DFT results

Ca3Ge0.619Sn0.381O (Pm-3m), random alloy by r2SCAN -> mixing energy 2.7 meV/atom, interaction parameter 0.058 eV per shared site, density 3.51 g/cm³, volume above Vegard's law 0.0 %
Pb0.257Ge0.743Te (Fm-3m), random alloy by r2SCAN+rVV10 (remark: The cell didn't keep the structure that is given, since the atoms of one kind of site moved 0.17 Å together, so its values are those of a distorted form) -> mixing energy 8.9 meV/atom, interaction parameter 0.094 eV per shared site, density 6.62 g/cm³, volume above Vegard's law 4.9 %